r²SCAN predicts that BaLaCo4P4 (P4/mmm) has a unit cell volume (10 atoms) of 169.4 Å³. PW91 gives InGaAl2N4 (P3m1) a unit cell volume of 97.70 Å³, a number of formula units Z of 1 and a volume per atom of 12.21 Å³. r2SCAN+D4 predicts that wurtzite AlSb (P63mc) has a unit cell volume of 117.0 Å³, a number of atoms in the cell of 4 and a volume per atom of 29.25 Å³. r2SCAN+rVV10 predicts that C13H8BrNO3S (P-1) has a unit cell volume of 598.9 Å³ and a number of formula units Z of 2. HSE predicts that Nb3CrC4 (Pm-3m) has a unit cell volume of 85.72 Å³, a number of atoms in the cell of 8 and a volume per atom of 10.71 Å³. PET-OMAD-S (machine-learned potential) gives HfSnO4 (P-4m2) a unit cell volume of 67.34 Å³ and a number of formula units Z of 1. r²SCAN gives Ba4SrRh2Pd2Ge4H5F (Imm2) a unit cell volume of 772.2 Å³ and a number of atoms in the cell of 38. MACE-MPA-0+D3(BJ) (machine-learned potential) predicts that full-Heusler NbFe2Al has a unit cell volume (Z = 4) of 202.8 Å³. r²SCAN predicts that TlYS2 (R-3m) has a unit cell volume (hexagonal axes) of 314.8 Å³ and a number of atoms in the cell of 12. r2SCAN+rVV10 predicts that iron(III) sulfide (Cc) has a unit cell volume of 415.0 Å³ and a number of formula units Z of 4. GGA-PBEsol gives Zn2SnSiW2O12 (P-3) a unit cell volume of 185.5 Å³, a number of formula units Z of 1 and a volume per atom of 10.31 Å³. HSE gives SrCaAuSb (F-43m) a unit cell volume of 459.3 Å³, a number of formula units Z of 4 and a volume per atom of 28.71 Å³. r²SCAN predicts that InAlN2 (P3m1) has a unit cell volume of 155.3 Å³, a number of atoms in the cell of 12 and a volume per atom of 12.94 Å³. r2SCAN+rVV10 predicts that Li2InGa2Si2As (P3m1) has a unit cell volume (Z = 1) of 155.5 Å³ and a volume per atom of 19.44 Å³. GGA-PBE predicts that ordered Ga0.5Al0.5N (P3m1) has a unit cell volume of 44.80 Å³ and a number of atoms in the cell of 4. SevenNet-l3i5 (machine-learned potential) gives PdIr2Si3 (P4mm) (remark: doubtful: it relaxed to a cell whose proportions differ from the given one's by over 8%) a unit cell volume of 171.8 Å³ and a number of atoms in the cell of 12.